[GGA-PBE] W7Mo in C2/m, monoclinic: unit cell volume = 257.1 Å³, number of formula units Z = 2
[MACE-MPA-0 (machine-learned potential)] tetragonal lead titanate in P4mm, tetragonal: unit cell volume (Z = 1) = 72.17 Å³, volume per atom = 14.43 Å³
[rMS-RPBEl] cadmium sulfide in P3121, trigonal: unit cell volume (Z = 3) = 138.7 Å³
[r²SCAN+rVV10] Ag2TeSe in Cm: volume of the conventional unit cell = 211.4 Å³, number of atoms in the cell = 8
[rigid-ion Morse (force field)] SnO2 in Pccn: cell volume = 432.9 Å³, number of formula units Z = 8
[r²SCAN+rVV10] CoRhZrTe6 in Pm: unit cell volume (Z = 2) = 468.4 Å³
[PET-OMat-S (machine-learned potential)] FePtNi2 in Pmmm: unit cell volume (Z = 1) = 49.59 Å³
[r²SCAN+SOC] Ga4PN3 in Pm-3m, cubic: cell volume V (Z = 1) = 91.38 Å³
[r²SCAN+rVV10] MoAl5 in P321, trigonal: volume of the unit cell = 905.0 Å³, number of formula units Z = 10
[GGA-PBEsol] Zr10Pb7 in P-31m: volume of the conventional unit cell (17 atoms) = 388.9 Å³, volume per atom = 22.88 Å³
[HSE] Ba2Bi2TiNb2O12 in Fmm2: cell volume V (Z = 4) = 1068 Å³
[PET-OMAD-S (machine-learned potential)] Pb2CdSnTe4 in R3m, rhombohedral: volume of the conventional unit cell (hexagonal axes, 24 atoms) = 746.4 Å³